Formula; Space group; Case; Theory; Cleavage energy [J/m2]
4H-tin disulfide; -; two-dimensional crystal, number of layers: 1; PBE+D3(BJ); 0.31
Bi2MnSe2Te2; #166; two-dimensional crystal, number of layers: 1; SevenNet-l3i5+D3(BJ) (machine-learned potential); 0.41
Sb2SeTe2; R3m; sheet, 2 layers; PBE+D3(BJ); 0.51
In3Se2S; #8; two-dimensional crystal, 2 monolayers; PBE+D3(BJ); 0.32
Mo2S3Se; Pm; sheet, 2 layers; PBE+D3(BJ); 0.54
Sn3Ti2S10; #12; two-dimensional crystal, number of layers: 1; MACE-MPA-0+D3(BJ) (machine-learned potential); 0.45
GaInSe2; #160; two-dimensional crystal, number of layers: 1; DFT (LDA); 0.17
WMo2S2Se4; Cm; sheet, 2 layers; PET-OMAD-S+D3(BJ) (machine-learned potential); 0.90
boron nitride (BN); #187; two-dimensional crystal, 2 monolayers; rVV10; 0.47
CdCl2; R-3m; sheet, 3 layers; PBE+D3; 0.19
Ga2TeSe; #8; two-dimensional crystal, number of layers: 1; r2SCAN+D3(BJ); 0.26
WNbTaSe4S2; #8; two-dimensional crystal, number of layers: 1; PBE+D3(BJ); 0.57